At the PBEsol + spin-orbit coupling level, Pd<sub>2</sub>SiSnSr (space group P4/nmm) shows a plasma energy (a) of 5.4 eV and a plasma energy (c) of 2.7 eV.
At the r2SCAN meta-GGA level, Sr3ScTa2O9 (space group P-3m1) shows a wavelength (dip in reflectance) of 720 nm and a reflectance (dip in reflectance) of 2 %.